When BiGa2La (space group P4/mmm) is calculated with r²SCAN+rVV10, the bulk modulus is 60 GPa.